Simulation summary

crystal  symmetry  method  result
BaC4O4 (barium squarate)  I4/mcm, No. 140  PBE0  cell volume V 508.3 Å³; number of atoms in the cell 36
CaCd2K2Te4  C2/m, No. 12  DFT-PBEsol  unit cell volume (Z = 2) 605.2 Å³; volume per atom 33.62 Å³